First-principles data

- Ca2Au6GeSi (Pmmn): r2SCAN meta-GGA ⟨q_Bader⟩(Ca) 1.51 e, ⟨q_Bader⟩(Au) -0.69 e, ⟨q_Bader⟩(Ge) 0.20 e, ⟨q_Bader⟩(Si) 0.94 e